Simulation summary

| Compound | Symmetry | Method | Result |
|---|---|---|---|
| AuCu6Si | P-6m2 | r2SCAN | unit cell volume (Z = 1) 99.26 Å³; volume per atom 12.41 Å³ |
| Co5SiP2 | P-4m2 | r²SCAN+rVV10 | cell volume 869.6 Å³; number of atoms in the cell 80; volume per atom 10.87 Å³ |
| C15 yttrium dialuminide | - | r2SCAN | unit-cell volume (Z = 8) 484.1 Å³ |
| InNaSb | P1 | r2SCAN | volume of the conventional unit cell 186.1 Å³; number of formula units Z 2 |
| MgO6Sc2Sn | P-6m2 | r2SCAN | cell volume V 120.3 Å³; number of formula units Z 1 |
| LiCd12Zn3HTe15 | R3m | HSEsol | unit cell volume (hexagonal axes) 3039 Å³; number of atoms in the cell 96 |
| powellite (calcium molybdate) | - | r²SCAN+rVV10 | unit-cell volume 307.6 Å³; number of formula units Z 4 |
| Al4TiW | Amm2 | PBE | unit cell volume (Z = 2) 186.6 Å³; volume per atom 15.55 Å³ |
| příbramite (copper antimony diselenide) | - | r²SCAN+rVV10 | cell volume V 376.0 Å³; number of formula units Z 4 |
| Be4Cl5H3 | P2 | r2SCAN | volume of the conventional unit cell 201.1 Å³; number of atoms in the cell 12 |
| Fe3VO6 | Pna21 | r²SCAN+U | volume of the conventional unit cell 426.8 Å³; number of formula units Z 4 |
| Al2NbTi3 | P4/mmm | revTPSS | unit cell volume 98.00 Å³; number of formula units Z 1; volume per atom 16.33 Å³ |
| AuMn3W2 | P6_3/mmc | MACE-MPA-0 (machine-learned potential) | volume of the conventional unit cell (Z = 2) 166.2 Å³; volume per atom 13.85 Å³ |
| AgAl6Cu3 | P3m1 | PBEsol | cell volume V 152.4 Å³; number of formula units Z 1; volume per atom 15.24 Å³ |
| Ba3CdPd3Si2Zn3 | Cm | vdW-DF-cx | unit cell volume (24 atoms) 577.7 Å³ |
| Cu2Y3Zn7 | R-3m | r2SCAN | unit cell volume (hexagonal axes, 36 atoms) 622.1 Å³; volume per atom 17.28 Å³ |